Simulation summary

rev-vdW-DF2 run on SnO [Pmn21], sheet, 1 layer finished: cleavage energy = 0.30 J/m2